La2PdPt4Sn3 (P-4m2) by DFT (r2SCAN) → permittivity at 633 nm (ε1) -1.4, permittivity at 633 nm (ε2) 14
LaIn<sub>2</sub>Bi<sub>2</sub> (Cmcm) by r2SCAN+rVV10 → permittivity at 633 nm (ε1) -12, permittivity at 633 nm (ε2) 27